First-principles data

Crystal & Space group & Method & S$_{vib}$ at 50 K [J/(mol K)] & S$_{vib}$ at 100 K [J/(mol K)] & S$_{vib}$ at 200 K [J/(mol K)] & S$_{vib}$ at 298 K [J/(mol K)] & S$_{vib}$ at 600 K [J/(mol K)] & S$_{vib}$ at 1000 K [J/(mol K)] \\
\hline
monoclinic K$_{2}$Sn$_{2}$Se$_{5}$ & C2/c, no. 15 & r2SCAN+rVV10 & 66.6 & 161.1 & 294.3 & 378.9 & 532.8 & 647.1 \\
orthorhombic BaMnF$_{5}$ & P2$_{1}$2$_{1}$2$_{1}$, no. 19 & r2SCAN+U & 19.6 & 60.9 & 135.1 & 191.1 & 303.1 & 390.6 \\
Sr2Cr3O8 & P-1 & r2SCAN+U & 13 & 53 & 148 & 235 & 429 & 588 \\
monoclinic KCu$_{2}$(SO$_{4}$)$_{2}$(OH)$_{2}$ & C2/m, no. 12 & r2SCAN & 29 & 90 & 204 & 299 & 518 & 709 \\
trigonal Ca$_{2}$MgS$_{3}$ & P$\bar{3}$m1, no. 164 & r2SCAN & 7.2 & 39.6 & 111.0 & 163.2 & 262.8 & 338.4 \\
tetragonal BaAu$_{2}$S$_{2}$ & I4$_{1}$/amd, no. 141 & r2SCAN+rVV10 & 54.0 & 104.5 & 172.0 & 217.5 & 301.5 & 364.5 \\
orthorhombic Zr$_{3}$GaO & Cmcm, no. 63 & r2SCAN & 8.5 & 38.5 & 97.5 & 140.5 & 223.0 & 285.5 \\
triclinic BaCa$_{2}$AgF$_{8}$ & P$\bar{1}$, no. 2 & r2SCAN & 30 & 100 & 235 & 337 & 534 & 685 \\
orthorhombic Rb$_{2}$LiVO$_{4}$ & Cmc2$_{1}$, no. 36 & r2SCAN & 31.2 & 80.0 & 157.6 & 215.2 & 335.2 & 432.0 \\
MgVO(AsO4) & P212121 & r2SCAN & 10.4 & 35.2 & 92.0 & 143.2 & 258.4 & 353.6 \\
orthorhombic ZnGaON & Pmc2$_{1}$, no. 26 & r2SCAN & 4.4 & 19.2 & 50.4 & 77.6 & 137.2 & 185.6 \\
orthorhombic K$_{3}$Zn(NO$_{3}$)Cl$_{4}$ & Pnma, no. 62 & r2SCAN & 68 & 174 & 320 & 416 & 602 & 748 \\